crystal; symmetry; theory; result
CuSi3P4; Fmm2; r²SCAN; "elastic constant C44 76.7 GPa; elastic constant C55 61.1 GPa; elastic constant C66 44.2 GPa"
CaB4O6F2; P-1; r²SCAN; "elastic constant C11 145 GPa; elastic constant C12 22.1 GPa; elastic constant C13 30.6 GPa; elastic constant C22 203 GPa; elastic constant C23 11.0 GPa; elastic constant C33 63.0 GPa"
Zr5SiBi3; P6_3/mcm; r²SCAN; "elastic constant C11 197 GPa; elastic constant C12 77.2 GPa; elastic constant C13 59.4 GPa; elastic constant C33 196 GPa; elastic constant C44 61.2 GPa"
LaZn2As2; P-3m1; r²SCAN; "elastic constant C11 112 GPa; elastic constant C12 43.2 GPa; elastic constant C13 59.8 GPa; elastic constant C33 119 GPa; elastic constant C44 39.9 GPa; elastic constant C14 14.9 GPa"
Rb2FeF5; Pnma; r²SCAN+U; "elastic constant C44 22.2 GPa; elastic constant C55 19.9 GPa; elastic constant C66 19.4 GPa"
Sr3Pd2Al4; C2/m; r²SCAN; elastic constant C46 -3.6 GPa
BaSbSe2F; P-1; r²SCAN+rVV10; "elastic constant C45 -1.2 GPa; elastic constant C46 1.2 GPa; elastic constant C56 -0.1 GPa"
Ca3Mg4Sn4; Immm; r²SCAN; "elastic constant C44 31.4 GPa; elastic constant C55 24.9 GPa; elastic constant C66 44.3 GPa"
FeNbTe2; P21/c; r²SCAN+rVV10; "elastic constant C44 43.3 GPa; elastic constant C55 15.2 GPa; elastic constant C66 1.2 GPa; elastic constant C15 -0.4 GPa; elastic constant C25 1.8 GPa; elastic constant C35 -2.1 GPa"
marrite (AgPbAsS3); -; r²SCAN; elastic constant C46 -2.8 GPa
Ag3(PO4)2; P1; r²SCAN; "elastic constant C44 11.1 GPa; elastic constant C55 14.1 GPa; elastic constant C66 15.7 GPa; elastic constant C14 -6.3 GPa; elastic constant C15 5.2 GPa; elastic constant C16 -3.4 GPa"
BaLa2FeS5; I4/mcm; r²SCAN; "elastic constant C11 105 GPa; elastic constant C12 43.6 GPa; elastic constant C13 38.9 GPa; elastic constant C33 106 GPa; elastic constant C44 37.7 GPa; elastic constant C66 39.1 GPa"
Ga2Te3; I41md; r²SCAN+rVV10; "elastic constant C11 56.2 GPa; elastic constant C12 12.2 GPa; elastic constant C13 7.9 GPa; elastic constant C33 33.8 GPa; elastic constant C44 16.0 GPa; elastic constant C66 4.8 GPa"
Cr2NiIr2; C2/m; r²SCAN; elastic constant C46 8.6 GPa
Hf3Co2Si3; Cmcm; r²SCAN; "elastic constant C11 292 GPa; elastic constant C12 142 GPa; elastic constant C13 92.3 GPa; elastic constant C22 303 GPa; elastic constant C23 92.1 GPa; elastic constant C33 351 GPa"
EuPdPb2; Cmcm; r²SCAN; "elastic constant C44 12.6 GPa; elastic constant C55 44.3 GPa; elastic constant C66 15.2 GPa"